Simulation summary

## ScMgCu4In2 (space group P4/mmm, no. 123)
r2SCAN results
abs(CQ) for Mg: 0.830 MHz
frequency of the uppermost Mg NQR line: 0.249 MHz
zz component of the Cu electric-field-gradient tensor in its principal axis system: -0.25 ×10²¹ V/m²
Cu quadrupolar asymmetry parameter ηQ: 0.90
abs(CQ) for Cu: 1.31 MHz
frequency of the uppermost Cu NQR line: 0.737 MHz

## ordered In0.25Al0.75Bi (space group Cm, no. 8)
r2SCAN results
⟨dNN⟩ (Bi site, 4-fold coordination): 2.800 angstrom

## Ru2SiB2 (space group I4/mmm)
r2SCAN results
E_f: -0.46 eV atom⁻¹

## NbRhSn (space group F-43m)
PBEsol results
lowest optical phonon frequency at Γ (imaginary shown as negative): 189.6 cm⁻¹
average lattice thermal conductivity at 300 K: 17.62 W/(m·K)
directionally averaged lattice thermal conductivity at 300 K without isotope scattering: 18.05 W/(m·K)

## gamma-Sn3N4, V_N
r²SCAN with HSE06 band edges results
emission bandwidth at 300 K for electron capture by a center of charge +2: 0.39 eV

## Tl3PbMn2Cl9 (space group P-3m1, no. 164)
r²SCAN+U+rVV10 results
magnitude of ms(Mn) with SOC: 4.41 μ_B

## Ag3SnTe4 (space group I-42m, no. 121)
r²SCAN+rVV10 results
remark: metallic, and in good metals electrons carry most of the heat
electronic contribution to the thermal conductivity (WF law, PBEsol with SOC, 300 K): 12 W/(m·K)
B/G: 5.18
speed of sound (longitudinal): 3.09 km/s
vt: 1.21 km/s
mean acoustic wave velocity: 1.37 km/s
Debye temperature TD: 128 K
κ_min: 0.30 W/(m·K)

## YAuOTe (space group P4/nmm, no. 129)
r2SCAN results
hole effective mass in the ab plane: 0.36 m_0
effective hole mass along the crystallographic c axis: 1.6 m_0